DFT results

Task: estimate the r2SCAN meta-GGA result for La2Pd4AuGe3 [P-4m2].
Answer: interband contribution to ε2 at 3 eV 8.6 and interband contribution to ε2 at 5 eV 7.2